Simulation summary

RaSn3O4 in P-62c
functional: r²SCAN
a-axis lattice thermal conductivity at 300 K (r2SCAN, phonon BTE): 2.09 W/(m·K)
lattice thermal conductivity along the b axis at 300 K (BTE, r2SCAN): 2.09 W/(m·K)
κL along c at 300 K (r2SCAN-BTE): 8.46 W/(m·K)
thermal-conductivity-weighted median phonon mean free path at 300 K from r2SCAN BTE calculations: 57.1 nm
average LTC at 300 K excluding isotope scattering, from r2SCAN Boltzmann transport calculations: 4.26 W/(m·K)
four-phonon scattering fraction for heat-carrying modes at 300 K from the Boltzmann transport equation with r2SCAN: 5.5 %

La2MoO6 in I41/acd
functional: r²SCAN
a-axis lattice thermal conductivity at 300 K (r2SCAN, phonon BTE): 3.44 W/(m·K)
lattice thermal conductivity along the b axis at 300 K (BTE, r2SCAN): 3.44 W/(m·K)
κL along c at 300 K (r2SCAN-BTE): 2.41 W/(m·K)
thermal-conductivity-weighted median phonon mean free path at 300 K from r2SCAN BTE calculations: 10.9 nm
average LTC at 300 K excluding isotope scattering, from r2SCAN Boltzmann transport calculations: 3.12 W/(m·K)
four-phonon scattering fraction for heat-carrying modes at 300 K from the Boltzmann transport equation with r2SCAN: 6.7 %

GaLiTeS in I212121
functional: r²SCAN
a-axis lattice thermal conductivity at 300 K (r2SCAN, phonon BTE): 4.52 W/(m·K)
lattice thermal conductivity along the b axis at 300 K (BTE, r2SCAN): 4.89 W/(m·K)
κL along c at 300 K (r2SCAN-BTE): 5.87 W/(m·K)
thermal-conductivity-weighted median phonon mean free path at 300 K from r2SCAN BTE calculations: 63.8 nm
average LTC at 300 K excluding isotope scattering, from r2SCAN Boltzmann transport calculations: 5.23 W/(m·K)
four-phonon scattering fraction for heat-carrying modes at 300 K from the Boltzmann transport equation with r2SCAN: 9.6 %

Cu6CdFe2Sn3S12 in I-4
functional: r²SCAN
remark: without scattering by spins
a-axis lattice thermal conductivity at 300 K (r2SCAN, phonon BTE): 5.58 W/(m·K)
lattice thermal conductivity along the b axis at 300 K (BTE, r2SCAN): 5.58 W/(m·K)
κL along c at 300 K (r2SCAN-BTE): 4.57 W/(m·K)
average LTC at 300 K excluding isotope scattering, from r2SCAN Boltzmann transport calculations: 5.29 W/(m·K)
phonon thermal conductivity κph in the direction where it is highest, from the Boltzmann equation with r2SCAN at 300 K: 5.58 W/(m·K)

NpBaO4 in Pbcm
functional: r2SCAN+rVV10
remark: without scattering by spins
a-axis lattice thermal conductivity at 300 K (r2SCAN, phonon BTE): 2.64 W/(m·K)
lattice thermal conductivity along the b axis at 300 K (BTE, r2SCAN): 4.12 W/(m·K)
κL along c at 300 K (r2SCAN-BTE): 4.30 W/(m·K)
average LTC at 300 K excluding isotope scattering, from r2SCAN Boltzmann transport calculations: 3.71 W/(m·K)
phonon thermal conductivity κph in the direction where it is highest, from the Boltzmann equation with r2SCAN at 300 K: 4.30 W/(m·K)

CdGe2O5 in P-1
functional: r²SCAN
a-axis lattice thermal conductivity at 300 K (r2SCAN, phonon BTE): 3.95 W/(m·K)
lattice thermal conductivity along the b axis at 300 K (BTE, r2SCAN): 3.58 W/(m·K)
κL along c at 300 K (r2SCAN-BTE): 3.95 W/(m·K)
thermal-conductivity-weighted median phonon mean free path at 300 K from r2SCAN BTE calculations: 17.5 nm
average LTC at 300 K excluding isotope scattering, from r2SCAN Boltzmann transport calculations: 4.00 W/(m·K)
four-phonon scattering fraction for heat-carrying modes at 300 K from the Boltzmann transport equation with r2SCAN: 12.9 %

CdAg2SiTe3S in Cm
functional: r2SCAN+rVV10
a-axis lattice thermal conductivity at 300 K (r2SCAN, phonon BTE): 0.63 W/(m·K)
lattice thermal conductivity along the b axis at 300 K (BTE, r2SCAN): 0.58 W/(m·K)
κL along c at 300 K (r2SCAN-BTE): 0.58 W/(m·K)
thermal-conductivity-weighted median phonon mean free path at 300 K from r2SCAN BTE calculations: 24.0 nm
average LTC at 300 K excluding isotope scattering, from r2SCAN Boltzmann transport calculations: 0.58 W/(m·K)
four-phonon scattering fraction for heat-carrying modes at 300 K from the Boltzmann transport equation with r2SCAN: 26.8 %

orthorhombic BeSiN2 in Pna21
functional: r²SCAN
a-axis lattice thermal conductivity at 300 K (r2SCAN, phonon BTE): 150.03 W/(m·K)
lattice thermal conductivity along the b axis at 300 K (BTE, r2SCAN): 144.67 W/(m·K)
κL along c at 300 K (r2SCAN-BTE): 152.62 W/(m·K)
thermal-conductivity-weighted median phonon mean free path at 300 K from r2SCAN BTE calculations: 204.8 nm
average LTC at 300 K excluding isotope scattering, from r2SCAN Boltzmann transport calculations: 154.77 W/(m·K)
four-phonon scattering fraction for heat-carrying modes at 300 K from the Boltzmann transport equation with r2SCAN: 1.8 %

ilmenite TiCdO3
functional: r2SCAN+rVV10
a-axis lattice thermal conductivity at 300 K (r2SCAN, phonon BTE): 7.04 W/(m·K)
lattice thermal conductivity along the b axis at 300 K (BTE, r2SCAN): 7.04 W/(m·K)
κL along c at 300 K (r2SCAN-BTE): 6.01 W/(m·K)
thermal-conductivity-weighted median phonon mean free path at 300 K from r2SCAN BTE calculations: 60.9 nm
average LTC at 300 K excluding isotope scattering, from r2SCAN Boltzmann transport calculations: 6.77 W/(m·K)
four-phonon scattering fraction for heat-carrying modes at 300 K from the Boltzmann transport equation with r2SCAN: 8.2 %

CdCa2As2 in Cmc21
functional: r²SCAN
a-axis lattice thermal conductivity at 300 K (r2SCAN, phonon BTE): 2.50 W/(m·K)
lattice thermal conductivity along the b axis at 300 K (BTE, r2SCAN): 1.51 W/(m·K)
κL along c at 300 K (r2SCAN-BTE): 1.71 W/(m·K)
thermal-conductivity-weighted median phonon mean free path at 300 K from r2SCAN BTE calculations: 35.5 nm
average LTC at 300 K excluding isotope scattering, from r2SCAN Boltzmann transport calculations: 1.92 W/(m·K)
four-phonon scattering fraction for heat-carrying modes at 300 K from the Boltzmann transport equation with r2SCAN: 5.0 %

CuPt2S4 in P2/m
functional: r²SCAN
a-axis lattice thermal conductivity at 300 K (r2SCAN, phonon BTE): 11.13 W/(m·K)
lattice thermal conductivity along the b axis at 300 K (BTE, r2SCAN): 10.83 W/(m·K)
κL along c at 300 K (r2SCAN-BTE): 8.04 W/(m·K)
thermal-conductivity-weighted median phonon mean free path at 300 K from r2SCAN BTE calculations: 117.8 nm
average LTC at 300 K excluding isotope scattering, from r2SCAN Boltzmann transport calculations: 10.31 W/(m·K)
four-phonon scattering fraction for heat-carrying modes at 300 K from the Boltzmann transport equation with r2SCAN: 11.3 %

Cd2PI in I-42d
functional: r²SCAN
a-axis lattice thermal conductivity at 300 K (r2SCAN, phonon BTE): 0.66 W/(m·K)
lattice thermal conductivity along the b axis at 300 K (BTE, r2SCAN): 0.66 W/(m·K)
κL along c at 300 K (r2SCAN-BTE): 0.75 W/(m·K)
thermal-conductivity-weighted median phonon mean free path at 300 K from r2SCAN BTE calculations: 11.7 nm
average LTC at 300 K excluding isotope scattering, from r2SCAN Boltzmann transport calculations: 0.69 W/(m·K)
four-phonon scattering fraction for heat-carrying modes at 300 K from the Boltzmann transport equation with r2SCAN: 27.7 %